{"formula": "indium gallium arsenide InGa3As4", "sg": "Amm2, #38", "xc": "PET-OMAD-S (machine-learned potential)", "conventional cell volume [Å³]": 407.3, "number of formula units Z": 2, "volume per atom [Å³]": 25.46}
{"formula": "intermetallic CaAuAl", "sg": "P4/nmm, #129", "xc": "PBEsol", "unit-cell volume (6 atoms) [Å³]": 130.1}
{"formula": "scandium indium aluminum nitride ScInAl2N4", "sg": "P2/m, #10", "xc": "r²SCAN", "unit cell volume [Å³]": 81.09, "number of atoms in the cell": 8}
{"formula": "GaBP2", "sg": "Cm, #8", "xc": "PET-OMAD-S (machine-learned potential)", "volume of the conventional unit cell [Å³]": 246.8, "number of atoms in the cell": 16, "volume per atom [Å³]": 15.43}
{"formula": "Ga5P2As2Sb", "sg": "I-4m2, #119", "xc": "SOGGA", "unit cell volume [Å³]": 448.2, "number of formula units Z": 2}
{"formula": "lanthanum nickel carbide LaNi12C6", "sg": "R-3m, #166", "xc": "PBE", "volume of the conventional unit cell (hexagonal axes, Z = 3) [Å³]": 570.6}
{"formula": "magnesium zinc oxide MgZnO2", "sg": "Pmmn, #59", "xc": "MACE-MPA-0 (machine-learned potential)", "conventional cell volume [Å³]": 158.6, "number of formula units Z": 4}
{"formula": "intermetallic Ni3Sn2", "sg": "Pnma, #62", "xc": "r²SCAN", "cell volume [Å³]": 297.0, "number of atoms in the cell": 20, "volume per atom [Å³]": 14.85}
{"formula": "MgBeSn2P4", "sg": "I-4", "xc": "PET-OMAD-S (machine-learned potential)", "unit cell volume [Å³]": 352.1, "number of formula units Z": 2}
{"formula": "SnPb3Ge4", "sg": "P3m1", "xc": "LDA", "cell volume V [Å³]": 236.0, "number of atoms in the cell": 8}
{"formula": "indium gallium aluminum antimonide In4Ga3AlSb8", "sg": "P-4m2, #115", "xc": "PBEsol", "unit cell volume (16 atoms) [Å³]": 506.4}
{"formula": "HgCdP2S6", "sg": "P-31c", "xc": "r2SCAN+rVV10", "volume of the conventional unit cell (20 atoms) [Å³]": 440.2}
{"formula": "Tl3NbSe4", "sg": "I-43m", "xc": "PET-OMat-S (machine-learned potential)", "conventional cell volume (16 atoms) [Å³]": 522.5}
{"formula": "sulvanite copper niobium sulfide", "sg": "P-43m, #215", "xc": "PBE", "unit cell volume (Z = 1) [Å³]": 170.3}
{"formula": "Sr4CdS5", "sg": "I4/mmm", "xc": "WC", "cell volume (Z = 2) [Å³]": 510.2}
{"formula": "Sn2SbTeSe3", "sg": "C2, #5", "xc": "PBEsol", "unit cell volume [Å³]": 809.1, "number of atoms in the cell": 28}